Calculated properties

LaCeO2S (No. 156) by r2SCAN shifted to the HSE06 gap -> zero-frequency electronic refractive index 2.12, electronic dielectric constant 4.49, n(589 nm) 2.21, optical anisotropy Δn in the long-wavelength limit 0.005, birefringence Δn at 589 nm 0.015, Abbe number (ν_d) 9.7
LaZn3As3 (No. 12) by r²SCAN -> ΔE_f -0.68 eV atom⁻¹
Ba3FeIr2O9 (No. 194) by r²SCAN -> ΔE_f -2.00 eV atom⁻¹
Pb2SeTe (R-3m), +1.5% biaxial strain in the (0001) plane by r²SCAN -> wavenumber of the lowest-lying optical phonon at the Brillouin zone centre (negative if imaginary) -29.02 cm^-1
W2Cu5Pt7Au2 (No. 121) by EAM (force field) (remark: without LO-TO splitting) -> ω_max(Γ) 202 cm^-1
Cs2NaInF6 (Fm-3m) by r²SCAN -> elastic stiffness constant C11 66.3 GPa, elastic stiffness constant C12 27.8 GPa, elastic stiffness constant C44 23.9 GPa
BaLa4Se5 (No. 12) by r2SCAN+rVV10 -> Im ε_inter at ħω = 0.5 eV 44, Im ε_inter at ħω = 0.75 eV 9.2, Im ε_inter at ħω = 1 eV 3.9, Im ε_inter at ħω = 1.25 eV 2.3, Im ε_inter at ħω = 1.5 eV 1.9, Im ε_inter at ħω = 2 eV 2.8
C15H8Br2O3 (P-1) by r2SCAN+rVV10 -> C 2p orbital occupancy per atom 2.6, band center ε_2p − E_VBM of occupied C states -5.12 eV, H 1s orbital occupancy per atom 0.6, band center ε_1s − E_VBM of occupied H states -6.24 eV, O 2p orbital occupancy per atom 4.5, band center ε_2p − E_VBM of occupied O states -4.78 eV
Sr2RuGa (No. 160), under biaxial strain of +0.75% in the (0001) plane by PET-MAD-S 1.6 (machine-learned potential) -> wavenumber of the lowest-lying optical phonon at the Brillouin zone centre (negative if imaginary) 76.92 cm^-1
K2NaAlBi2 (Ibam) by r2SCAN+rVV10 -> K 3p orbital occupancy per atom 6.0, band center ε_3p − E_VBM of occupied K states -14.80 eV, Al 3p orbital occupancy per atom 1.9, Bi 6s orbital occupancy per atom 1.7, band center ε_6s − E_VBM of occupied Bi states -10.11 eV, Bi 6p orbital occupancy per atom 4.2
Cs4TeS (No. 123) by r2SCAN+rVV10 -> energy spacing of the two uppermost valence bands 0.00 eV
V4Mo3Ru2 (No. 164) by SOGGA (remark: without LO-TO splitting) -> ω_max(Γ) 281 cm^-1
Sr2InGaO5 (Cmc21), at 600 K by r²SCAN -> κ_ph 2.5 W/m-K, κ_L (isotopically pure) 2.5 W/m-K, lattice thermal conductivity at a crystallite size of 100 nm 2.1 W/m-K, lattice component of thermal diffusivity 0.86 mm²/s, heat capacity at constant volume (C_v) 2.88 MJ/(m³ K), heat-capacity-weighted anharmonic linewidth (% of frequency) 4.7
pyroxene-type BiGaO3 by HSE -> calculated E_g 3.10 eV
AgSn2TeS3 (No. 166) by r2SCAN and r2SCAN+rVV10 (remark: has imaginary modes) -> electronic dielectric constant 9.53, index of refraction (n) 3.09, birefringence δ 0.270, reflectivity below the band gap 0.261, α_el 31.8 Å³ per formula unit, wavenumber of the highest-lying longitudinal polar phonon 315 cm^-1
Mn5CuGe2 (No. 38), -1% axial strain in the [010] direction by GGA-PBEsol -> mean density of states in a window of roughly ±0.2 eV centred on E_F 0.834 states/eV per atom, spin polarisation near the Fermi level 31.43 %, largest single-site spin moment (m_max) 1.921 Bohr magnetons, total energy per atom referenced to zero strain 0.859 meV/atom, uniaxial stress (tension positive) -2.327 GPa
HfTi3CN3 (Pm-3m) by r²SCAN -> electric field gradient V_zz at Hf 0.00 ×10²¹ V/m², electric field gradient V_zz at Ti -3.44 ×10²¹ V/m², η_Q(Ti) 0.00, magnitude of e²qQ/h at the Ti site 20.5 MHz, position of the highest-frequency peak in the titanium NQR spectrum 4.40 MHz, electric field gradient V_zz at C 0.00 ×10²¹ V/m²
Zn8TeSe7 (No. 216) by r²SCAN -> average total dielectric constant (electronic + ionic) 9.8, average polar optical phonon (POP) energy 30 meV, ⟨ħω_ph⟩ 18 meV
HgCdF2 (R-3m) by r2SCAN+rVV10 -> minimum cadmium–fluorine bond distance d_min 2.24 Å, minimum mercury–fluorine bond distance d_min 3.04 Å
C15 ytterbium dialuminide by r2SCAN+rVV10 -> V/N 19.8 Å³ per atom
C14 SrMg2 (P63/mmc) by r²SCAN -> ΔE_f -0.11 eV atom⁻¹; vs experiment: formation enthalpy -21.3 kJ/mol (MgZn2 type (C14), 298 K)
silver metaborate (AgBO2) (No. 9), O interstitial by HSE (remark: further charges may be stable) -> (−1/−2) defect level above the top of the valence band 1.15 eV, (−1/−2) defect level below the bottom of the conduction band 1.63 eV
HfZrSi (Fmmm) by r²SCAN -> shear modulus μ 102 GPa, Young's modulus 247 GPa
Eu(NH3)2Br2 (No. 12) by r2SCAN+rVV10 -> H 1s orbital occupancy per atom 0.5, band center ε_1s − E_VBM of occupied H states -9.79 eV, Br 4p orbital occupancy per atom 5.5, band center ε_4p − E_VBM of occupied Br states -4.87 eV